HgP₂ (Pna2₁, #33)
functional: r2SCAN
Fröhlich coupling constant αh: 0.53
electron polaron coupling constant α: 0.29